DFT results

Calculations on CaPdGaGe2 (space group I-4m2) with DFT-r2SCAN yield a reflectance dip wavelength of 690 nm and a R at the reflectance dip of 49 %.
With DFT-r2SCAN, we obtain for CaIr$_2$P (space group I4$_1$/amd, #141) a reflectance dip wavelength of 390 nm and a R at the reflectance dip of 47 %.
Calculations on PtNiCo$_2$N (space group P4/mmm) with DFT-r2SCAN yield a reflectance dip wavelength of 410 nm and a R at the reflectance dip of 39 %.
Calculations on Sr$_2$PdRhN$_2$ (space group Pmmm, #47) with DFT-r2SCAN yield a reflectance dip wavelength of 520 nm and a R at the reflectance dip of 26 %.
With DFT-r2SCAN, we obtain for NbPd$_6$Bi (space group P4/mmm, #123) a reflectance dip wavelength of 480 nm and a R at the reflectance dip of 57 %.
Calculations on Ti$_2$PtC (space group R-3m, #166) with DFT-r2SCAN yield a reflectance dip wavelength of 620 nm and a R at the reflectance dip of 40 %.
Calculations on ScRu$_4$ZnGa$_2$ (space group P4/mmm, #123) with DFT-r2SCAN yield a reflectance dip wavelength of 560 nm and a R at the reflectance dip of 38 %.
With DFT-r2SCAN, we obtain for CuAg$_4$S$_2$ (space group R-3m, #166) a reflectance dip wavelength of 490 nm and a R at the reflectance dip of 24 %.
With DFT-r2SCAN, we obtain for Ir$_2$InAl (space group P4/mmm, #123) a reflectance dip wavelength of 440 nm and a R at the reflectance dip of 40 %.
Calculations on BaAg$_5$Se$_4$ (space group Immm, #71) with r2SCAN+rVV10 yield a reflectance dip wavelength of 720 nm and a R at the reflectance dip of 18 %.
With DFT-r2SCAN, we obtain for SrMg$_3$Rh (space group Pm-3m, #221) a reflectance dip wavelength of 500 nm and a R at the reflectance dip of 38 %.
With DFT-r2SCAN, we obtain for Sc$_4$NiPd$_3$ (space group P4/mmm, #123) a reflectance dip wavelength of 450 nm and a R at the reflectance dip of 26 %.
With DFT-r2SCAN, we obtain for Sr$_2$IrSi (space group Amm2, #38) a reflectance dip wavelength of 520 nm and a R at the reflectance dip of 45 %.
Calculations on Sr3Ag2Bi4 (space group C2/m) with r2SCAN+rVV10 yield a reflectance dip wavelength of 610 nm and a R at the reflectance dip of 40 %.
With DFT-r2SCAN, we obtain for CaIrB (space group P-6m2) a reflectance dip wavelength of 700 nm and a R at the reflectance dip of 21 %.
With DFT-r2SCAN, we obtain for CaSc$_3$In$_4$ (space group R-3m, #166) a reflectance dip wavelength of 600 nm and a R at the reflectance dip of 52 %.
Calculations on Mo$_2$Pd$_3$Pt (space group Pmm2, #25) with DFT-r2SCAN yield a reflectance dip wavelength of 580 nm and a R at the reflectance dip of 59 %.
With DFT-r2SCAN, we obtain for NpRh3 (space group Pm-3m) a reflectance dip wavelength of 450 nm and a R at the reflectance dip of 42 %.
With DFT-r2SCAN, we obtain for ScCu$_4$ZnGa$_2$ (space group R-3m, #166) a reflectance dip wavelength of 500 nm and a R at the reflectance dip of 49 %.